Simulation summary

## B$_{2}$CoO$_{6}$Sc (R$\bar{3}$)
r2SCAN, quasi-harmonic to first order results
average linear CTE at 300 K (r2SCAN): 4.8 ppm/°C
r²SCAN mean coefficient of linear thermal expansion (CLTE) between 300 and 1000 K: 6.4 ppm/°C
thermodynamic Gruneisen parameter γ$_{th}$ at T = 300 K from the r2SCAN meta-GGA: 0.99
α$_{V}$ B$_{T}$ (300 K, r²SCAN): 2.74 MPa/K